Computed values

Task: estimate the DFT-r2SCAN result for monoclinic Cs₂H₃PO₈Se in P2₁/c, monoclinic.
Answer: average QTAIM atomic volume of Cs 37.0 Å3, average QTAIM atomic volume of H 1.3 Å3, average QTAIM atomic volume of P 3.0 Å3, average QTAIM atomic volume of Se 8.8 Å3 and average QTAIM atomic volume of O 19.0 Å3

Q: What does DFT-r2SCAN give for W2B3 in Imm2?
A: The average QTAIM atomic volume of W is 12.4 Å3 and the average QTAIM atomic volume of B is 7.9 Å3.

Q: What does DFT-r2SCAN give for tetragonal AlY₂CaN in P4/mmm, tetragonal?
A: The average QTAIM atomic volume of Ca is 13.8 Å3, the average QTAIM atomic volume of Y is 17.8 Å3, the average QTAIM atomic volume of Al is 44.3 Å3 and the average QTAIM atomic volume of N is 16.7 Å3.

Task: estimate the DFT-r2SCAN result for orthorhombic CuLaCaS₃ in Pnma, orthorhombic.
Answer: average QTAIM atomic volume of Ca 13.7 Å3, average QTAIM atomic volume of La 20.4 Å3, average QTAIM atomic volume of Cu 13.4 Å3 and average QTAIM atomic volume of S 26.7 Å3